Calculated properties

| Crystal | Space group | Theory | Result |
|---|---|---|---|
| orthorhombic InNbTe2O8 | Pca21 | r²SCAN shifted to the HSE06 gap | refractive index at 589 nm for light polarized along a 2.27; refractive index along the b axis at 589 nm 2.16; refractive index n_c at 589 nm 2.23 |
| trigonal CsCrSe2O8 | P-3 | r²SCAN shifted to the HSE06 gap | index of refraction at 589 nm for light polarized perpendicular to the c-axis 1.73; refractive index n_c at 589 nm 1.72 |
| monoclinic HoPr2K3Te6 | C2/m | r²SCAN+rVV10 shifted to the HSE06 gap | RI (λ = 589 nm, ⊥ ab plane) 2.60; refractive index along the b axis at 589 nm 2.95; refractive index at 589 nm for light polarized along a 2.95 |
| C13H10N2O2 | P-1 | r²SCAN+rVV10 shifted to the HSE06 gap | index of refraction at 26° to the b-axis for a wavelength of 589 nm 1.51; refractive index (589 nm, 34° from c) 1.91; RI at 589 nm (vibration direction 36° from a) 2.07 |
| monoclinic EuBS3O12 | C2/c | r²SCAN shifted to the HSE06 gap | RI at 589 nm (vibration direction 5° from a) 1.68; refractive index along the b axis at 589 nm 1.73; index of refraction at 589 nm almost perpendicular to the ab-plane 1.80 |
| orthorhombic Pb2SrRaO6 | Pmc21 | r²SCAN shifted to the HSE06 gap | refractive index at 589 nm for light polarized along a 2.42; refractive index along the b axis at 589 nm 2.52; refractive index n_c at 589 nm 2.49 |
| tetragonal Cs2TeI2Br4 | I4/mmm | r²SCAN+rVV10 shifted to the HSE06 gap | index of refraction at 589 nm for light polarized perpendicular to the c-axis 2.48; refractive index n_c at 589 nm 3.04 |
| tetragonal WTaCoO6 | P42nm | r²SCAN+U shifted to the HSE06 gap | index of refraction at 589 nm for light polarized perpendicular to the c-axis 2.65; refractive index n_c at 589 nm 2.53 |
| orthorhombic TaYGd2O7 | Cmcm | r²SCAN shifted to the HSE06 gap | refractive index at 589 nm for light polarized along a 2.09; refractive index along the b axis at 589 nm 2.08; refractive index n_c at 589 nm 2.03 |
| monoclinic K4B10O19H4 | C2/c | r²SCAN shifted to the HSE06 gap | refractive index (589 nm, 35° from c) 1.52; refractive index along the b axis at 589 nm 1.53; RI at 589 nm (vibration direction 41° from a) 1.56 |
| BiCrAsO6 | C2 | r²SCAN+U shifted to the HSE06 gap | RI at 589 nm (vibration direction 40° from a) 2.54; index of refraction at 25° to the b-axis for a wavelength of 589 nm 2.75; refractive index (589 nm, 33° from c) 3.63 |
| C10H21Br2N3 | P21 | r²SCAN+rVV10 shifted to the HSE06 gap | refractive index (589 nm, 42° from c) 1.64; refractive index along the b axis at 589 nm 1.65; RI at 589 nm (vibration direction 46° from a) 1.71 |
| orthorhombic CuNaS2 | Pnnm | r²SCAN shifted to the HSE06 gap | refractive index at 589 nm for light polarized along a 3.04; refractive index along the b axis at 589 nm 2.89; refractive index n_c at 589 nm 9.66 |
| monoclinic C14H15N3O | P21 | r²SCAN+rVV10 shifted to the HSE06 gap | RI at 589 nm (vibration direction 23° from a) 1.69; refractive index along the b axis at 589 nm 1.75; refractive index (589 nm, 40° from c) 1.86 |
| CsMo3O9 | C2/m | r²SCAN+U shifted to the HSE06 gap | refractive index along the b axis at 589 nm 1.39; RI at 589 nm (vibration direction 22° from a) 2.25; refractive index (589 nm, 26° from c) 2.92 |
| orthorhombic PtCuNaO4 | Imma | r²SCAN shifted to the HSE06 gap | refractive index at 589 nm for light polarized along a 2.94; refractive index along the b axis at 589 nm 2.71; refractive index n_c at 589 nm 2.82 |